We ran r²SCAN on LaCo4Sn6 in I-42m and found that its Co quadrupolar coupling magnitude is 13.3 MHz and its highest pure quadrupole resonance frequency of cobalt is 2.70 MHz.
We ran r²SCAN on a film of ScPt on Ga2AsP (001) and found that its interfacial energy γ is 0.40 J/m^2.
We ran r²SCAN on monoclinic Hf3Zr2Ni2 in No. 12 and found that its N_5d(EF) of Hf in states/(eV·Hf atom) is 0.69, its N_4d(EF) of Zr in states/(eV·Zr atom) is 0.99 and its N_3d(EF) of Ni in states/(eV·Ni atom) is 0.31.
When Ir3Si/a-Al2O3 is calculated with r2SCAN with HSE06 band edges (remark: a learned potential made the glass; doubtful), the p-type SBH is 3.52 eV.
We ran r2SCAN+rVV10 with HSE06 band edges on 1L-ZrSeS/1L-GaSe and found that its barrier height for electrons going from GaSe to ZrSeS is -1.48 eV.
We ran r²SCAN on hexagonal Ti4ZnInC2 in No. 187 and found that its position of the reflectivity dip is 690 nm and its reflectivity at the bottom of the spectral dip is 41 %.
We ran r²SCAN on CoNi5 in Amm2 and found that its local magnetic moment on Co is 2.06 Bohr magnetons.
When orthorhombic Y4PtGa3 in No. 25 is calculated with r²SCAN, the mean Bader effective charge QB of Y is 1.62 e, the mean Bader effective charge QB of Pt is -2.18 e and the mean Bader effective charge QB of Ga is -1.43 e.
When tetragonal Cd4BeS5 in No. 82 is calculated with r²SCAN, the B/G ratio is 2.86, the longitudinal elastic wave velocity (vl) is 4.63 km s⁻¹, the sound velocity vT (shear mode) is 2.26 km s⁻¹, the average speed of sound is 2.54 km s⁻¹, the Debye temp. is 267 K and the minimum phonon thermal conductivity is 0.64 W/m-K.
We ran r2SCAN+U on cubic perovskite SrMnO3 (temperature: 300 K) and found that its frequency at which the normalised accumulated lattice thermal conductivity reaches 50% is 147 cm^-1 and its frequency at which the normalised accumulated lattice thermal conductivity reaches 90% is 364 cm^-1.
We ran HSE on a random solid solution of Ba2Sn0.222Zr0.778O4 in No. 139 and found that its calculated band gap Eg is 4.95 eV.
We ran HSE on a (111)-oriented surface of cubic MnSc2O4 in No. 227 (top layer half a plane of Sc, then Mn, from the bulk band edges) and found that its surface electron affinity χ is -0.58 eV.
When Na0.5Ag0.5TaO3/NaTaO3 on NaTaO3(001) is calculated with a dielectric-dependent hybrid + spin-orbit coupling, the barrier height for holes going from Na0.5Ag0.5TaO3 to NaTaO3 is 0.932 eV, the calculated band gap Eg of Na0.5Ag0.5TaO3 is 3.413 eV and the calculated band gap Eg of NaTaO3 is 4.481 eV.
We ran an optimally tuned hybrid with spin-orbit coupling on rhombohedral La3BiO6 in No. 148 and found that its calculated band gap Eg is 4.00 eV.
When orthorhombic HgSO4 in No. 31 is calculated with r²SCAN, the hole eff. mass (a direction) is 1.2 m_e, the mh* along c is 1.4 m_e and the b-axis hole effective mass is 1.9 m_e.
When Mn2GaC MAX phase in No. 194 is calculated with r²SCAN (remark: metallic, and in good metals electrons carry most of the heat), the B/G ratio is 1.70, the longitudinal elastic wave velocity (vl) is 6.46 km s⁻¹, the sound velocity vT (shear mode) is 3.71 km s⁻¹, the average speed of sound is 4.12 km s⁻¹, the Debye temp. is 547 K and the minimum phonon thermal conductivity is 1.5 W/m-K.
When conduction electrons in monoclinic NH4BAsO4F in No. 9 is calculated with HSE06 + spin-orbit coupling, the thermoelectric power at 600 K and a carrier density of 1e+18 cm⁻³ is -525 μV K⁻¹, the thermoelectric power at 600 K and a carrier density of 1e+19 cm⁻³ is -329 μV K⁻¹, the thermoelectric power at 600 K and a carrier density of 1e+20 cm⁻³ is -149 μV K⁻¹ and the thermoelectric power at 600 K and a carrier density of 1e+21 cm⁻³ is -39 μV K⁻¹.
We ran AM05 on tetragonal PtGaAgZn in No. 99 and found that its electronic density of states near the Fermi level (within about 0.2 eV) is 0.329 states/eV per atom.
We ran r²SCAN on monoclinic YP7 in No. 14 and found that its electric field gradient Vzz at Y is 4.15 ×10²¹ V/m² and its asymmetry parameter of the electric field gradient at Y is 0.92.
When the (010) surface of InSb3Se6 in P21/m (4.1 Å film) is calculated with HSEsol, the VBM depth below vacuum is 5.58 eV.
We ran r²SCAN on Sr2AuAs in R3m and found that its hole conductivity effective mass (directional harmonic mean) is 1.350 m_e.
We ran r2SCAN with HSE06 band edges on N-site P (PN) in alpha-Mg3N2 (8a (0, 0, 0)) and found that its unpaired-spin count for q = +2 is 2, its unpaired-spin count for q = +1 is 1 and its unpaired-spin count for q = 0 is 0.00.
When O-site N (NO) in tetragonal Zn2OS in No. 122 is calculated with r2SCAN with HSE06 band edges, the FWHM at room temperature of the luminescence from electron capture by a centre of charge 0 is 0.32 eV.
We ran r2SCAN+rVV10 on a Ti2InN (0001)/BeTe (110) stack and found that its minimum distance across the interface d_min is 2.43 Å and its interfacial dipole energy is 0.899 eV.
We ran r2SCAN+U on orthorhombic U3O6S2 in No. 38 and found that its E_hull is 206 meV/atom and its D_calc is 7.52 g/cc.
When orthorhombic Rh2Zn5Ga in No. 55 is calculated with r²SCAN, the unscreened Drude plasma energy is 5.41 eV, the minimum unscreened plasma energy over polarizations is 5.03 eV, the energy of the lowest-lying plasmon is 14.86 eV, the LSPR quality factor −ε′/ε″ (λ = 633 nm) is 0.65, the opaque-surface solar absorptance α_sol is 35 % and the visible transmittance T_vis at a film thickness of 10 nm is 43 %.
We ran r²SCAN on an excess electron self-trapped as a small polaron in monoclinic Dy(IO3)3 in No. 14 and found that its polaron binding energy is 1.29 eV, its energy level below the conduction band minimum is 3.23 eV, its structural distortion energy ΔE_dist is 1.94 eV and its hopping energy barrier E_hop is 0.74 eV.
When tetragonal HfTiO4 in No. 113 (under biaxial strain of +0.8% in the (001) plane) is calculated with GGA-PBEsol, the average ε∞ is 6.124, the long-wavelength refractive index n∞ averaged over polarisation directions is 2.475 and the optical birefringence (extraordinary minus ordinary) is 0.152. When HfTiO4 (orthorhombic, Pbcn) is measured, the refractive index is 2.08 (film, at 550 nm, as deposited, XPS Hf:Ti 0.48:0.52).
We ran r²SCAN on monoclinic NiRh6Zn in No. 12 and found that its electric field gradient Vzz at Ni is -4.18 ×10²¹ V/m², its asymmetry parameter of the electric field gradient at Ni is 0.00, its Ni quadrupolar coupling magnitude is 16.4 MHz, its highest pure quadrupole resonance frequency of nickel is 8.19 MHz, its electric field gradient Vzz at Zn is 0.18 ×10²¹ V/m² and its asymmetry parameter of the electric field gradient at Zn is 0.92.
When orthorhombic TaNbW2S8 in No. 25 is calculated with r2SCAN+rVV10, the lightness (L*) is 62, the CIELAB a* is -3, the CIE 1976 b* coordinate is -6 and the CIELAB chroma C* is 7.
When a (10-14)-oriented surface of tusionite (MnSn(BO3)2) is calculated with r²SCAN, the surface formation energy is 0.95 J/m^2.
When URh6In in P4/mmm is calculated with r²SCAN, the electron occupation of the 6d subshell per uranium atom is 3.2, the uranium 6d band centre (filled states only, Fermi level at zero) is -3.58 eV, the electron occupation of the 5f subshell per uranium atom is 2.8, the uranium 5f band centre (filled states only, Fermi level at zero) is -1.99 eV, the electron occupation of the 4d subshell per rhodium atom is 8.2 and the rhodium 4d band centre (filled states only, Fermi level at zero) is -2.75 eV.